DFT results

formula  symmetry  case  functional  result
tetragonal barium platinum tin silicide (BaPtSn₂Si)  I4mm, tetragonal  -  r2SCAN  electronic density of states at the Fermi level N(E_F) 0.30 per eV per atom
CuInTe2  I-42d  N on Te's site, in the growth that favours it most  r²SCAN+rVV10 with HSE06 band edges  formation energy E_f of the defect with charge 0 for a Fermi level at the top of the valence band 3.08 eV; formation energy E_f of the defect with charge -1 for a Fermi level at the top of the valence band 3.12 eV
orthorhombic Sr-Au-Bi compound Sr₂Au₃Bi  Fmmm, orthorhombic  -  r2SCAN  calculated band gap including spin-orbit coupling 0.00 eV
monoclinic calcium yttrium tantalum nitride (Ca₂YTaN₄)  P2/m, monoclinic  -  r²SCAN shifted to the HSE06 gap  index of refraction at 589 nm for light polarized 44° from the c-axis 3.27; index of refraction at 25° to the a-axis for a wavelength of 589 nm 3.65; index of refraction along b at a wavelength of 589 nm 3.68